Crystal; Symmetry; Theory; Unit cell volume [Å³]; Number of atoms in the cell
NiW₂O₇; P1, no. 1; r2SCAN+U+rVV10; 775.2; 60